## Pnma NdRhO3(100) on F-43m AlP(110)
r2SCAN+rVV10 with HSE06 band edges results
remark: 4f levels left out
valence band offset E_v(NdRhO3) − E_v(AlP): -0.0415 eV
conduction band offset E_c(NdRhO3) − E_c(AlP): -0.0442 eV

## film of titanium dioxide (110) (P42/mnm) on cubic gallium nitride (110), fit 2
r2SCAN+rVV10 with HSE06 band edges results
valence band offset E_v(TiO2) − E_v(GaN): -2.08 eV
conduction band offset E_c(TiO2) − E_c(GaN): -1.71 eV
expt.: the interface of GaN with TiO2: valence band offset = 0.09 eV (GaN's edge is the higher, oxidised Ti film, XPS), conduction band offset = 0.34 eV (GaN's edge is the higher, oxidised Ti film, XPS)

## film of cubic gallium arsenide (100) on tetragonal AlInP2(001) [zincblende (100)], fit 4
r2SCAN+rVV10 with dielectric-dependent hybrid r2SCAN band edges results
remark: not checked against measurements
valence band offset E_v(GaAs) − E_v(AlInP2): 0.72 eV
conduction band offset E_c(GaAs) − E_c(AlInP2): -0.31 eV
expt.: the interface of GaAs with In0.5Al0.5P: valence band offset = 0.62 eV (GaAs's edge is the higher), conduction band offset = 0.31 eV (In0.5Al0.5P's edge is the higher)

## film of tetragonal Ga2AsP(100) [zincblende (110)] on cubic copper(I) chloride (110)
HSE06 results
remark: this method missed its lab check
valence band offset E_v(Ga2AsP) − E_v(CuCl): 0.36 eV
conduction band offset E_c(Ga2AsP) − E_c(CuCl): -0.23 eV

## film of cubic aluminum phosphide (110) on tetragonal copper gallium sulfide (110)
HSE06 results
valence band offset E_v(AlP) − E_v(CuGaS2): -0.09 eV

## film of tetragonal lead chlorofluoride (001) on tetragonal cadmium tin phosphide (100)
r2SCAN+rVV10 with HSE06 band edges results
valence band offset E_v(PbClF) − E_v(CdSnP2): -2.48 eV
conduction band offset E_c(PbClF) − E_c(CdSnP2): 0.605 eV

## P-4m2 AlInAs2(112) [zincblende (110)] on I-42d AgInS2(110), fit 3
r2SCAN+rVV10 with dielectric-dependent hybrid r2SCAN band edges results
remark: not checked against measurements
valence band offset E_v(AlInAs2) − E_v(AgInS2): 0.86 eV
conduction band offset E_c(AlInAs2) − E_c(AgInS2): 0.70 eV

## F-43m BeTe(111)A on P41212 TeO2(110), fit 4
r2SCAN+rVV10 with HSE06 band edges results
valence band offset E_v(BeTe) − E_v(TeO2): 2.23 eV
conduction band offset E_c(BeTe) − E_c(TeO2): 0.489 eV